TASK run on Be3Zn3Se5Te [P3m1] finished: calculated band gap = 2.2 eV
r²SCAN run on perovskite GdTiO3 (1 0 0) surface, thickness t = 8.4 Å (remark: doubtful) finished: surface ionization energy = 3.3 eV
r²SCAN run on Mg2InGe [P21/m] finished: volume = 21 Å³ per atom
r²SCAN+rVV10 with HSE06 band edges run on trigonal SiO2(01-11)/BeF2(10-10) heterointerface finished: valence offset (film less substrate) = 2.56 eV, conduction offset (film less substrate) = -0.644 eV